| compound | symmetry | theory | result |
|---|---|---|---|
| rhombohedral C7 Hf3 Si4 | R3m, No. 160 | DFT-r2SCAN | average volume per atom 12.7 Å³ per atom |
| Sr6CaMn4O13 | P21 | DFT-r2SCAN | Néel temperature 198 K; TMF 558 K; Curie–Weiss θ -580 K; magnon bandwidth W 83 meV; maximum spin-wave velocity 25 km/s; lowest magnon velocity 7.1 km/s |